Simulation summary

Crystal, Space group, System, Theory, Cell volume per atom [Å^3/atom]
ordered SrCd0.5Zn0.5OSe, "P3m1, #156", -, DFT-r2SCAN, 21.9
Hg3Dy, "P63/mmc, #194", -, DFT-r2SCAN, 23.2
IrMnTaTi, "F-43m, #216", -, SevenNet-l3i5 (machine-learned potential), 15.0
ordered In0.25Al0.75As0.5Sb0.5, "R3m, #160", (0001)-plane biaxial strain: -1.5%, PET-OMAD-S (machine-learned potential), 26.7
CuGe2Sb2, P3m1, -, r²SCAN+rVV10, 23.1
ordered Mg0.5Cd0.25Zn0.25Se, "Cm, #8", -, MACE-MPA-0 (machine-learned potential), 27.0
Cd5Cu2, "Ibam, #72", -, DFT-r2SCAN, 18.5
Cu2CTe3, "P3121, #152", -, r²SCAN+rVV10, 25.2
TaRuPb2O6, "P4/mmm, #123", under an applied pressure of 15 GPa, SevenNet-0 (machine-learned potential), 12.4
BaSi2As2, "P42mc, #105", -, r²SCAN+rVV10, 24.9
Ni7Fe, "Fm-3m, #225", -, DFT-r2SCAN, 10.7
Ga5Cu2Ti, "I4/mmm, #139", (001)-plane biaxial strain: -1%, DFT-r2SCAN, 14.2
In5AlO4, R-3m, -, DFT-r2SCAN, 16.5
AlIn4N3P2, "Cm, #8", -, DFT-HSE06, 17.6
Sn2Rh7La3, "R-3m, #166", -, DFT-r2SCAN, 19.4
AlGa6AsSb6, "Imm2, #44", -, DFT-r2SCAN, 27.9